Crystal	Symmetry	Functional	Computed band gap of the insulating spin channel [eV]
LiHg2CdF8	P-1	r²SCAN	2.86
RbCu2OsCl8	P-1	r2SCAN+U+rVV10	2.34
LiPbRu2O8	C2/m	r²SCAN	1.69
Rb3Ag2CoF9	C2/m	r2SCAN+U	0.60
LiPu2Br6	P-31m	r2SCAN+rVV10	5.18
Ba2CaPdO6	Fm-3m	r²SCAN	2.75
Ba2LaTi3O9	Cmmm	r2SCAN+U	3.23
Ce3ZrO7	Cmcm	r2SCAN+U	3.97